formula; space group; functional; result
MgCd3Te4; Amm2; PBEsol; "volume of the unit cell 543.4 Å³; number of formula units Z 2"
RhZrTi4; P4/mmm, tetragonal; TM; volume of the unit cell (6 atoms) 102.9 Å³
Au7AgCa2; P-4m2, tetragonal; r2SCAN; "volume of the unit cell 212.0 Å³; number of atoms in the cell 10; volume per atom 21.20 Å³"
Cu2InGaSe2Te2; C2; PET-OMat-S (machine-learned potential); "volume of the unit cell 428.2 Å³; number of formula units Z 2; volume per atom 26.76 Å³"
Ga7AsSb6; I-4m2, tetragonal; r2SCAN; "volume of the unit cell 782.0 Å³; number of atoms in the cell 28; volume per atom 27.93 Å³"
BaIr2Zn2; I4/mmm; r2SCAN; volume of the unit cell (Z = 2) 201.1 Å³
Bi2LuO4Cl; P4/mmm, tetragonal; r2SCAN; volume of the unit cell (Z = 1) 131.3 Å³
IrMg3O6; R-3, rhombohedral; r2SCAN; volume of the unit cell (hexagonal axes, 60 atoms) 649.2 Å³
AgMnO4; I-42m; r2SCAN+rVV10; "volume of the unit cell (Z = 2) 156.6 Å³; volume per atom 13.05 Å³"
PdPtAl2; Fm-3m; r2SCAN; volume of the unit cell (Z = 4) 228.6 Å³
Ga2In4Sb3As3; Cm, monoclinic; PBEsol; volume of the unit cell (24 atoms) 705.0 Å³
Ga2Ca4Sr; P2_1/m, monoclinic; r2SCAN; "volume of the unit cell 476.6 Å³; number of atoms in the cell 14"
Cu2VTi; Pmm2, orthorhombic; PBE; volume of the unit cell (Z = 1) 53.93 Å³
InAuNi; Imma, orthorhombic; PBEsol; volume of the unit cell (Z = 4) 215.6 Å³
ScZr2Ni3Al3; Amm2; r2SCAN; "volume of the unit cell (18 atoms) 284.0 Å³; volume per atom 15.78 Å³"
2H-WTe2; P6_3/mmc, hexagonal; LDA; "volume of the unit cell 145.1 Å³; number of formula units Z 2"